First-principles data

Q: What does r2SCAN give for ordered NiGe0.125Si0.875 in P-1 (absolute temperature 600 K)?
A: The cubic anharmonic force as a percentage of the harmonic force at classical thermal displacements is 25 and the Γ_4ph as a percentage of Γ_total for heat-carrying phonons is 5.

Q: What does r2SCAN give for Cd2MgO3 in Cmc21 (absolute temperature 300 K)?
A: The cubic anharmonic force as a percentage of the harmonic force at classical thermal displacements is 23, the Γ_4ph as a percentage of Γ_total for heat-carrying phonons is 10 and the percent of lattice heat conduction due to interband phonon tunneling is 2.

Q: What does r2SCAN give for SnMgTeO6 in P-31c (absolute temperature 300 K)?
A: The cubic anharmonic force as a percentage of the harmonic force at classical thermal displacements is 12, the Γ_4ph as a percentage of Γ_total for heat-carrying phonons is 5 and the percent of lattice heat conduction due to interband phonon tunneling is 4.

Task: estimate the r2SCAN+U result for FeMnLiO4 in Imma (absolute temperature 300 K).
Answer: cubic anharmonic force as a percentage of the harmonic force at classical thermal displacements 15, Γ_4ph as a percentage of Γ_total for heat-carrying phonons 4 and percent of lattice heat conduction due to interband phonon tunneling 2

Task: estimate the r2SCAN+rVV10 result for CuLaBaS3 in Pnma (absolute temperature 300 K).
Answer: cubic anharmonic force as a percentage of the harmonic force at classical thermal displacements 20, Γ_4ph as a percentage of Γ_total for heat-carrying phonons 12 and percent of lattice heat conduction due to interband phonon tunneling 9

Q: What does r2SCAN give for Mg4NF5 in C2/m (at 300 K)?
A: The cubic anharmonic force as a percentage of the harmonic force at classical thermal displacements is 16, the Γ_4ph as a percentage of Γ_total for heat-carrying phonons is 23 and the percent of lattice heat conduction due to interband phonon tunneling is 24.

Q: What does r2SCAN give for B2AsP in I-42d (absolute temperature 300 K)?
A: The cubic anharmonic force as a percentage of the harmonic force at classical thermal displacements is 11, the Γ_4ph as a percentage of Γ_total for heat-carrying phonons is 3 and the percent of lattice heat conduction due to interband phonon tunneling is 0.00.

Task: estimate the r2SCAN+rVV10 result for PdTe2 in P-3m1 (at 300 K).
Answer: cubic anharmonic force as a percentage of the harmonic force at classical thermal displacements 22, Γ_4ph as a percentage of Γ_total for heat-carrying phonons 12 and percent of lattice heat conduction due to interband phonon tunneling 1

Task: estimate the r2SCAN+rVV10 result for ordered GaSb0.75As0.25 in I-42m (absolute temperature 600 K).
Answer: cubic anharmonic force as a percentage of the harmonic force at classical thermal displacements 24, Γ_4ph as a percentage of Γ_total for heat-carrying phonons 20 and percent of lattice heat conduction due to interband phonon tunneling 2

Task: estimate the r2SCAN result for Ru7W in P-6m2 (absolute temperature 300 K).
Answer: cubic anharmonic force as a percentage of the harmonic force at classical thermal displacements 12, Γ_4ph as a percentage of Γ_total for heat-carrying phonons 11 and percent of lattice heat conduction due to interband phonon tunneling 1

Q: What does r2SCAN give for gamma-tungstia (absolute temperature 300 K)?
A: The cubic anharmonic force as a percentage of the harmonic force at classical thermal displacements is 13, the Γ_4ph as a percentage of Γ_total for heat-carrying phonons is 9 and the percent of lattice heat conduction due to interband phonon tunneling is 11.

Task: estimate the r2SCAN+rVV10 result for CsTbS2 in R-3m (at 600 K).
Answer: cubic anharmonic force as a percentage of the harmonic force at classical thermal displacements 29, Γ_4ph as a percentage of Γ_total for heat-carrying phonons 20 and percent of lattice heat conduction due to interband phonon tunneling 5

Q: What does r2SCAN give for Ta2Nd2O7Cl2 in C2/m (absolute temperature 600 K)?
A: The cubic anharmonic force as a percentage of the harmonic force at classical thermal displacements is 18, the Γ_4ph as a percentage of Γ_total for heat-carrying phonons is 9 and the percent of lattice heat conduction due to interband phonon tunneling is 15.

Task: estimate the r2SCAN result for lanthanum hydride oxide in P4/nmm (absolute temperature 300 K).
Answer: cubic anharmonic force as a percentage of the harmonic force at classical thermal displacements 16, Γ_4ph as a percentage of Γ_total for heat-carrying phonons 3 and percent of lattice heat conduction due to interband phonon tunneling 3

Q: What does r2SCAN+rVV10 give for RbTbS2 in R-3m (at 300 K)?
A: The cubic anharmonic force as a percentage of the harmonic force at classical thermal displacements is 20, the Γ_4ph as a percentage of Γ_total for heat-carrying phonons is 11 and the percent of lattice heat conduction due to interband phonon tunneling is 2.

Q: What does r2SCAN+rVV10 give for AsP in R-3m (absolute temperature 300 K)?
A: The cubic anharmonic force as a percentage of the harmonic force at classical thermal displacements is 17, the Γ_4ph as a percentage of Γ_total for heat-carrying phonons is 17 and the percent of lattice heat conduction due to interband phonon tunneling is 0.00.